Calculated properties

According to DFT-r2SCAN, Rh₃Pt in Pm-3m has an interband imaginary permittivity ε″ at 3 eV of 15 and an interband imaginary permittivity ε″ at 5 eV of 3.7.
At the DFT-r2SCAN level, Y₂Rh₅ZnGe₂ in P4/mbm shows an interband imaginary permittivity ε″ at 3 eV of 11 and an interband imaginary permittivity ε″ at 5 eV of 8.8.
At the DFT-r2SCAN level, ScMg16Al12 in I-43m shows an interband imaginary permittivity ε″ at 3 eV of 8.4 and an interband imaginary permittivity ε″ at 5 eV of 1.7.
According to DFT-r2SCAN, Mg₆RhSn₂ in P-62m has an interband imaginary permittivity ε″ at 0.5 eV of 50, an interband imaginary permittivity ε″ at 0.75 eV of 32, an interband imaginary permittivity ε″ at 1 eV of 20, an interband imaginary permittivity ε″ at 1.25 eV of 17, an interband imaginary permittivity ε″ at 1.5 eV of 23 and an interband imaginary permittivity ε″ at 2 eV of 33.
At the DFT-r2SCAN level, Mg₂Ni₃Sb in R-3m shows an interband imaginary permittivity ε″ at 3 eV of 10 and an interband imaginary permittivity ε″ at 5 eV of 8.3.
At the r2SCAN+U level, Ce₄NbO₁₀ in R-3m shows an interband imaginary permittivity ε″ at 3 eV of 5.5 and an interband imaginary permittivity ε″ at 5 eV of 4.7.
At the DFT-r2SCAN level, Sc₂MnInC in P4/mmm shows an interband imaginary permittivity ε″ at 3 eV of 15 and an interband imaginary permittivity ε″ at 5 eV of 7.3.
At the DFT-r2SCAN level, SrNi2In in R3m shows an interband imaginary permittivity ε″ at 3 eV of 10 and an interband imaginary permittivity ε″ at 5 eV of 4.5.
At the r2SCAN+rVV10 level, La₂ZnSb₄ in P-4m2 shows an interband imaginary permittivity ε″ at 0.5 eV of 25, an interband imaginary permittivity ε″ at 0.75 eV of 20, an interband imaginary permittivity ε″ at 1 eV of 13, an interband imaginary permittivity ε″ at 1.25 eV of 8.0, an interband imaginary permittivity ε″ at 1.5 eV of 7.8 and an interband imaginary permittivity ε″ at 2 eV of 13.
At the DFT-r2SCAN level, Au₄Zn₄Sn in I4/m shows an interband imaginary permittivity ε″ at 0.5 eV of 113, an interband imaginary permittivity ε″ at 0.75 eV of 83, an interband imaginary permittivity ε″ at 1 eV of 66, an interband imaginary permittivity ε″ at 1.25 eV of 48, an interband imaginary permittivity ε″ at 1.5 eV of 34 and an interband imaginary permittivity ε″ at 2 eV of 19.
At the DFT-r2SCAN level, inverse Heusler TiFe₂Co shows an interband imaginary permittivity ε″ at 3 eV of 19 and an interband imaginary permittivity ε″ at 5 eV of 7.2.
According to DFT-r2SCAN, HfNiGa₂ in I4mm has an interband imaginary permittivity ε″ at 3 eV of 19 and an interband imaginary permittivity ε″ at 5 eV of 12.
According to DFT-r2SCAN, Ca2Zn2Ga in C2/m has an interband imaginary permittivity ε″ at 0.5 eV of 66, an interband imaginary permittivity ε″ at 0.75 eV of 43, an interband imaginary permittivity ε″ at 1 eV of 31, an interband imaginary permittivity ε″ at 1.25 eV of 23, an interband imaginary permittivity ε″ at 1.5 eV of 23 and an interband imaginary permittivity ε″ at 2 eV of 16.
At the DFT-r2SCAN level, Sr2CuAu6Al in C2/m shows an interband imaginary permittivity ε″ at 0.5 eV of 73, an interband imaginary permittivity ε″ at 0.75 eV of 44, an interband imaginary permittivity ε″ at 1 eV of 34, an interband imaginary permittivity ε″ at 1.25 eV of 24, an interband imaginary permittivity ε″ at 1.5 eV of 20 and an interband imaginary permittivity ε″ at 2 eV of 14.
At the DFT-r2SCAN level, Mg₂AgAu₃ in C2/m shows an interband imaginary permittivity ε″ at 0.5 eV of 80, an interband imaginary permittivity ε″ at 0.75 eV of 60, an interband imaginary permittivity ε″ at 1 eV of 47, an interband imaginary permittivity ε″ at 1.25 eV of 29, an interband imaginary permittivity ε″ at 1.5 eV of 23 and an interband imaginary permittivity ε″ at 2 eV of 12.
According to DFT-r2SCAN, Nb2Au2Al in Cmmm has an interband imaginary permittivity ε″ at 0.5 eV of 61, an interband imaginary permittivity ε″ at 0.75 eV of 40, an interband imaginary permittivity ε″ at 1 eV of 30, an interband imaginary permittivity ε″ at 1.25 eV of 25, an interband imaginary permittivity ε″ at 1.5 eV of 23 and an interband imaginary permittivity ε″ at 2 eV of 21.
At the DFT-r2SCAN level, BaIr2Sn2 in I4/mmm shows an interband imaginary permittivity ε″ at 3 eV of 8.5 and an interband imaginary permittivity ε″ at 5 eV of 8.4.
At the DFT-r2SCAN level, Au₂P₃ in C2/m shows an interband imaginary permittivity ε″ at 0.5 eV of 1.7, an interband imaginary permittivity ε″ at 0.75 eV of 2.2, an interband imaginary permittivity ε″ at 1 eV of 3.5, an interband imaginary permittivity ε″ at 1.25 eV of 7.7, an interband imaginary permittivity ε″ at 1.5 eV of 9.7 and an interband imaginary permittivity ε″ at 2 eV of 13.
At the DFT-r2SCAN level, Sc3C2 in R-3c shows an interband imaginary permittivity ε″ at 0.5 eV of 15, an interband imaginary permittivity ε″ at 0.75 eV of 7.8, an interband imaginary permittivity ε″ at 1 eV of 6.7, an interband imaginary permittivity ε″ at 1.25 eV of 10, an interband imaginary permittivity ε″ at 1.5 eV of 13 and an interband imaginary permittivity ε″ at 2 eV of 12.
According to r2SCAN+rVV10, Y₄PtAsTe₂ in P2/m has an interband imaginary permittivity ε″ at 3 eV of 11 and an interband imaginary permittivity ε″ at 5 eV of 10.
According to DFT-r2SCAN, La₄AgN in Pmmn has an interband imaginary permittivity ε″ at 3 eV of 6.4 and an interband imaginary permittivity ε″ at 5 eV of 4.4.
At the DFT-r2SCAN level, LaRh₆Sb₄ in P-6m2 shows an interband imaginary permittivity ε″ at 3 eV of 13 and an interband imaginary permittivity ε″ at 5 eV of 8.7.
According to DFT-r2SCAN, Ca₂MgPt₃Al₄ in P-4m2 has an interband imaginary permittivity ε″ at 0.5 eV of 94, an interband imaginary permittivity ε″ at 0.75 eV of 47, an interband imaginary permittivity ε″ at 1 eV of 38, an interband imaginary permittivity ε″ at 1.25 eV of 31, an interband imaginary permittivity ε″ at 1.5 eV of 21 and an interband imaginary permittivity ε″ at 2 eV of 11.
According to DFT-r2SCAN, Y4RuIr2 in R-3m has an interband imaginary permittivity ε″ at 0.5 eV of 59, an interband imaginary permittivity ε″ at 0.75 eV of 52, an interband imaginary permittivity ε″ at 1 eV of 40, an interband imaginary permittivity ε″ at 1.25 eV of 27, an interband imaginary permittivity ε″ at 1.5 eV of 22 and an interband imaginary permittivity ε″ at 2 eV of 12.